crystal	symmetry	method	result
hexagonal Al₂In₃Ti₃	P6̄2m	SevenNet-l3i5 (machine-learned potential)	unit cell volume (Z = 1) 149.4 Å³
Hf3CN	R3m	DFT (r2SCAN)	conventional cell volume (hexagonal axes) 214.9 Å³; number of atoms in the cell 15